Computed values

PdAu₂Zn₆ [Immm] by r2SCAN meta-GGA → reflectance at a wavelength of 450 nm 66 %, reflectance at a wavelength of 550 nm 79 %, reflectance at a wavelength of 633 nm 82 %, reflectance at a wavelength of 650 nm 83 %
Nb2OsB2 [P4/mnc] by r2SCAN meta-GGA → reflectance at a wavelength of 450 nm 50 %, reflectance at a wavelength of 550 nm 54 %, reflectance at a wavelength of 633 nm 56 %, reflectance at a wavelength of 650 nm 56 %
D024 HfPt₃ [P6₃/mmc] by r2SCAN meta-GGA → reflectance at a wavelength of 450 nm 54 %, reflectance at a wavelength of 550 nm 53 %, reflectance at a wavelength of 633 nm 56 %, reflectance at a wavelength of 650 nm 55 %
Ca2CuIn3 [Cm] by r2SCAN meta-GGA → reflectance at a wavelength of 450 nm 56 %, reflectance at a wavelength of 550 nm 62 %, reflectance at a wavelength of 633 nm 61 %, reflectance at a wavelength of 650 nm 61 %
NiPdSe [Pnma] by r2SCAN meta-GGA → reflectance at a wavelength of 450 nm 45 %, reflectance at a wavelength of 550 nm 52 %, reflectance at a wavelength of 633 nm 57 %, reflectance at a wavelength of 650 nm 58 %
AuSiTe [Pnma] by r²SCAN+rVV10 → reflectance at a wavelength of 450 nm 36 %, reflectance at a wavelength of 550 nm 36 %, reflectance at a wavelength of 633 nm 42 %, reflectance at a wavelength of 650 nm 43 %
half-Heusler LiInGe [F4̄3m] by r2SCAN meta-GGA → reflectance at a wavelength of 450 nm 47 %, reflectance at a wavelength of 550 nm 46 %, reflectance at a wavelength of 633 nm 47 %, reflectance at a wavelength of 650 nm 48 %
Sr2Pd3ZnSb4 [P-4m2] by r2SCAN meta-GGA → reflectance at a wavelength of 450 nm 40 %, reflectance at a wavelength of 550 nm 33 %, reflectance at a wavelength of 633 nm 38 %, reflectance at a wavelength of 650 nm 39 %
Y₂Rh₃Si [R3̄m] by r2SCAN meta-GGA → reflectance at a wavelength of 450 nm 58 %, reflectance at a wavelength of 550 nm 57 %, reflectance at a wavelength of 633 nm 58 %, reflectance at a wavelength of 650 nm 59 %
Ca₅ZnGa₄ [P4/mmm] by r2SCAN meta-GGA → reflectance at a wavelength of 450 nm 54 %, reflectance at a wavelength of 550 nm 58 %, reflectance at a wavelength of 633 nm 69 %, reflectance at a wavelength of 650 nm 70 %
Cu₂AuZn [P4/mmm] by r2SCAN meta-GGA → reflectance at a wavelength of 450 nm 50 %, reflectance at a wavelength of 550 nm 62 %, reflectance at a wavelength of 633 nm 81 %, reflectance at a wavelength of 650 nm 84 %
SrCaAgGe [F4̄3m] by r2SCAN meta-GGA → reflectance at a wavelength of 450 nm 53 %, reflectance at a wavelength of 550 nm 50 %, reflectance at a wavelength of 633 nm 56 %, reflectance at a wavelength of 650 nm 56 %
NiRuIr [Imm2] by r2SCAN meta-GGA → reflectance at a wavelength of 450 nm 75 %, reflectance at a wavelength of 550 nm 76 %, reflectance at a wavelength of 633 nm 77 %, reflectance at a wavelength of 650 nm 77 %
Ba3Mg4Ge4 [Immm] by r2SCAN meta-GGA → reflectance at a wavelength of 450 nm 58 %, reflectance at a wavelength of 550 nm 54 %, reflectance at a wavelength of 633 nm 50 %, reflectance at a wavelength of 650 nm 50 %
In2CrF4 [I4/mmm] by r²SCAN+U → reflectance at a wavelength of 450 nm 12 %, reflectance at a wavelength of 550 nm 9 %, reflectance at a wavelength of 633 nm 8 %, reflectance at a wavelength of 650 nm 8 %
Y₈C₃Se₄S [R3̄m] by r2SCAN meta-GGA → reflectance at a wavelength of 450 nm 26 %, reflectance at a wavelength of 550 nm 30 %, reflectance at a wavelength of 633 nm 30 %, reflectance at a wavelength of 650 nm 29 %
ZrTiZnAl [P4mm] by r2SCAN meta-GGA → reflectance at a wavelength of 450 nm 48 %, reflectance at a wavelength of 550 nm 52 %, reflectance at a wavelength of 633 nm 54 %, reflectance at a wavelength of 650 nm 54 %
YCo₂BP [I4mm] by r2SCAN meta-GGA → reflectance at a wavelength of 450 nm 38 %, reflectance at a wavelength of 550 nm 50 %, reflectance at a wavelength of 633 nm 46 %, reflectance at a wavelength of 650 nm 46 %
Ca₂NiIrSn₄ [Amm2] by r2SCAN meta-GGA → reflectance at a wavelength of 450 nm 48 %, reflectance at a wavelength of 550 nm 46 %, reflectance at a wavelength of 633 nm 49 %, reflectance at a wavelength of 650 nm 50 %
ZrPdAl₂ [P4/mmm] by r2SCAN meta-GGA → reflectance at a wavelength of 450 nm 46 %, reflectance at a wavelength of 550 nm 52 %, reflectance at a wavelength of 633 nm 52 %, reflectance at a wavelength of 650 nm 53 %
LaNiRhSnAs [P4/nmm] by r2SCAN meta-GGA → reflectance at a wavelength of 450 nm 41 %, reflectance at a wavelength of 550 nm 43 %, reflectance at a wavelength of 633 nm 45 %, reflectance at a wavelength of 650 nm 46 %
Sr₃Zn₁₁ [Immm] by r2SCAN meta-GGA → reflectance at a wavelength of 450 nm 68 %, reflectance at a wavelength of 550 nm 66 %, reflectance at a wavelength of 633 nm 68 %, reflectance at a wavelength of 650 nm 69 %
ZrPtAu [I4mm] by r2SCAN meta-GGA → reflectance at a wavelength of 450 nm 44 %, reflectance at a wavelength of 550 nm 45 %, reflectance at a wavelength of 633 nm 41 %, reflectance at a wavelength of 650 nm 40 %
Ag4Au5In [P4/mmm] by r2SCAN meta-GGA → reflectance at a wavelength of 450 nm 62 %, reflectance at a wavelength of 550 nm 84 %, reflectance at a wavelength of 633 nm 88 %, reflectance at a wavelength of 650 nm 89 %